First-principles data

| formula | symmetry | system | functional | result |
|---|---|---|---|---|
| ordered Hg0.5Cd0.5S | Pna2_1 | sulfur-on-mercury antisite (S_Hg) | DD-RSH-CAM | (+2/+1) CTL above the VBM 0.60 eV; (+2/+1) CTL below the CBM 1.09 eV; (+1/0) CTL above the VBM 0.84 eV; (+1/0) CTL below the CBM 0.85 eV |
| YLuO3 | Cm | barium dopant on a lutetium site (Ba_Lu) (site 2 of 3), 1 in 6 | HSE06 hybrid DFT | calculated max. energy gap near EF 3.270 eV; calculated E_LUMO − E_HOMO 2.058 eV; total magnetization of the cell 1 μ_B; largest on-site spin moment 0.543 μ_B |